| compound | symmetry | functional | result |
|---|---|---|---|
| Al₄PAs₂Sb | No. 160 | DFT-PBEsol | unit-cell volume (hexagonal axes) 570.6 Å³; number of formula units Z 3 |
| TiHfMoC₃ | No. 44 | r2SCAN+SOC | unit-cell volume 130.7 Å³; number of formula units Z 2; volume per atom 10.89 Å³ |
| ZrFe₄Ag | No. 216 | DFT-r2SCAN | unit-cell volume (24 atoms) 343.2 Å³; volume per atom 14.30 Å³ |
| Zr3SiO8 | P-43m | rigid-ion Morse (force field) | unit-cell volume (Z = 1) 129.6 Å³ |
| In2GaAlP4 | P3m1 | TM | unit-cell volume 181.3 Å³; number of formula units Z 1; volume per atom 22.66 Å³ |
| Ba₃AlP₃ | No. 64 | r2SCAN+rVV10 | unit-cell volume 1694 Å³; number of atoms in the cell 56 |
| TiTaCSi | No. 160 | MACE-MPA-0 (machine-learned potential) | unit-cell volume (hexagonal axes) 162.4 Å³; number of atoms in the cell 12 |
| NdFeSi | No. 129 | DFT-r2SCAN | unit-cell volume 118.0 Å³; number of formula units Z 2 |
| NbVCo₁₀ | No. 12 | MACE-MPA-0 (machine-learned potential) | unit-cell volume (24 atoms) 275.3 Å³ |
| Ba₂BiTaO₆ | No. 148 | DFT-r2SCAN | unit-cell volume (hexagonal axes, 30 atoms) 474.3 Å³ |
| Zr₄Os | No. 2 | DFT-HSE06 | unit-cell volume 104.0 Å³; number of formula units Z 1; volume per atom 20.80 Å³ |
| SrMgNiGa | No. 160 | DFT-HSE06 | unit-cell volume (hexagonal axes) 282.8 Å³; number of atoms in the cell 12 |